First-principles data

With optB88-vdW, we obtain for rhombohedral dibarium nitride (Ba₂N) (R3̄m) (+2% equibiaxial strain in (0001)) a lowest zone-center optical phonon frequency (negative if imaginary) of 63.25 cm^-1. Calculations on L12 TiPd₃ (Pm3̄m) (fixed TiZn₃ cell) with PBEsol yield a lowest zone-center optical phonon frequency (negative if imaginary) of 147.0 cm^-1 and an average distance an electron travels between collisions at 300 K of 45.09 nm. Calculations on orthorhombic ordered GeS₀.₅Se₀.₅ (Pmn2₁) with LDA yield a lowest zone-center optical phonon frequency (negative if imaginary) of 44.55 cm^-1. With PBEsol, we obtain for tetragonal TiHfCN (P4/mmm) a lowest zone-center optical phonon frequency (negative if imaginary) of 226.8 cm^-1, a 300 K lattice-scattering resistivity in the basal plane of 14.64 μΩ·cm, a phonon-limited resistivity along the c axis at 300 K of 14.73 μΩ·cm, an electron-phonon interaction constant lambda of 0.482 and an average distance an electron travels between collisions at 300 K of 7.420 nm. With PBEsol, we obtain for TaNbN (P3m1) a lowest zone-center optical phonon frequency (negative if imaginary) of 137.1 cm^-1, a 300 K lattice-scattering resistivity in the basal plane of 15.36 μΩ·cm, a phonon-limited resistivity along the c axis at 300 K of 11.89 μΩ·cm, an electron-phonon interaction constant lambda of 0.457 and an average distance an electron travels between collisions at 300 K of 7.566 nm. With PET-OMat-S (machine-learned potential), we obtain for ZrWC2 (P-6m2) a lowest zone-center optical phonon frequency (negative if imaginary) of 138.8 cm^-1. With MACE-MPA-0 (machine-learned potential), we obtain for hexagonal Ta₂WN₃ (P6̄2m) a lowest zone-center optical phonon frequency (negative if imaginary) of 54.42 cm^-1. With PBEsol, we obtain for rhombohedral RuIr (R3̄m) (fixed RuNi cell) a lowest zone-center optical phonon frequency (negative if imaginary) of 161.4 cm^-1. With PET-OMat-S (machine-learned potential), we obtain for tetragonal GaAl₂BN₄ (I4̄2m) a lowest zone-center optical phonon frequency (negative if imaginary) of 265.8 cm^-1. With PBEsol, we obtain for trigonal SrMg₂As₂ (P3̄m1) a lowest zone-center optical phonon frequency (negative if imaginary) of 106.4 cm^-1, a direction-averaged lattice contribution to the thermal conductivity at 300 K of 7.359 W m⁻¹ K⁻¹, a lattice contribution to the thermal conductivity normal to the c axis at 300 K of 7.476 W m⁻¹ K⁻¹, a c-axis lattice thermal conductivity at 300 K of 7.124 W m⁻¹ K⁻¹ and a Tr(κL)/3 at 300 K with zero isotopic mass variance of 7.442 W m⁻¹ K⁻¹. With PET-OMat-S (machine-learned potential), we obtain for cuprite (copper(I) oxide) (+1.5% uniaxial strain parallel to [001]) a lowest zone-center optical phonon frequency (negative if imaginary) of 44.32 cm^-1. Calculations on tetragonal HfZrCSi (P4/mmm) with r2SCAN yield a lowest zone-center optical phonon frequency (negative if imaginary) of 13.14 cm^-1. Calculations on HfNbC2 (R-3m) with PBEsol yield a lowest zone-center optical phonon frequency (negative if imaginary) of 153.5 cm^-1, a 300 K lattice-scattering resistivity in the basal plane of 19.20 μΩ·cm, a phonon-limited resistivity along the c axis at 300 K of 16.88 μΩ·cm, an electron-phonon interaction constant lambda of 0.542 and an average distance an electron travels between collisions at 300 K of 6.005 nm. Calculations on tetragonal Ga₂AlAs₂Sb (I4̄m2) with PBEsol yield a lowest zone-center optical phonon frequency (negative if imaginary) of 54.75 cm^-1, a direction-averaged lattice contribution to the thermal conductivity at 300 K of 21.06 W m⁻¹ K⁻¹, a lattice contribution to the thermal conductivity normal to the c axis at 300 K of 24.68 W m⁻¹ K⁻¹, a c-axis lattice thermal conductivity at 300 K of 13.81 W m⁻¹ K⁻¹ and a Tr(κL)/3 at 300 K with zero isotopic mass variance of 21.35 W m⁻¹ K⁻¹. With CHGNet 0.3.0 (machine-learned potential), we obtain for trigonal K₃Cl₂Br (P3̄m1) (+1% equibiaxial strain in (0001)) a lowest zone-center optical phonon frequency (negative if imaginary) of 70.54 cm^-1. Calculations on Ta2PtNiSi2 (P21/m) with MACE-MPA-0 (machine-learned potential) yield a lowest zone-center optical phonon frequency (negative if imaginary) of 89.84 cm^-1.